First-principles data

- K2LaPaSe4 in P2/m: r2SCAN+rVV10 energy above hull 31 meV/atom, cohesive energy 4.78 eV/atom, states at Fermi level 0.34 per eV per atom, unenhanced Sommerfeld coefficient 6.48 mJ/(mol K²), density 5.18 g/cm³, formation energy with spin-orbit coupling -1.804 eV/atom
- hexagonal Sc3Mg3PdPt2 in P-62m: r2SCAN meta-GGA energy above hull 14 meV/atom, cohesive energy 4.46 eV/atom, states at Fermi level 0.91 per eV per atom, unenhanced Sommerfeld coefficient 19.35 mJ/(mol K²), density 6.87 g/cm³, formation energy with spin-orbit coupling -0.827 eV/atom
- hexagonal Fe2Ga in P-62m: r2SCAN meta-GGA energy above hull 69 meV/atom, cohesive energy 4.11 eV/atom, states at Fermi level 0.34 per eV per atom, unenhanced Sommerfeld coefficient 2.43 mJ/(mol K²), density 7.99 g/cm³
- AgAu4Zn5 in P4/mmm: r2SCAN meta-GGA energy above hull 18 meV/atom, cohesive energy 2.58 eV/atom, states at Fermi level 0.23 per eV per atom, unenhanced Sommerfeld coefficient 5.3 mJ/(mol K²), density 13.03 g/cm³, formation energy with spin-orbit coupling -0.191 eV/atom